Calculated properties

We ran r2SCAN with HSE06 band edges on N on F's site in Y(CN2)F in P21/m and found that its double donor level (+1/+2) above Ev is 0.12 eV, its double donor level (+1/+2) below Ec is 4.44 eV, its donor level (0/+1) above Ev is 1.39 eV, its donor level (0/+1) below Ec is 3.17 eV, its acceptor level (-1/0) above Ev is 2.42 eV and its acceptor level (-1/0) below Ec is 2.14 eV.
We ran r2SCAN with HSE06 band edges on a Gd-for-Ga substitution (GdGa) in Ga₂AlN₃ in #44 (remark: 4f levels left out) and found that its donor level (0/+1) above Ev is 0.26 eV and its donor level (0/+1) below Ec is 3.50 eV.